First-principles data

According to r²SCAN, MnPd4Pt (space group C2/m) (remark: not the ground state) has a net magnetic moment per formula unit of 5.62 μB.

According to r²SCAN, A15 Cr<sub>3</sub>Si has a total spin moment of 0.00 μB/formula unit.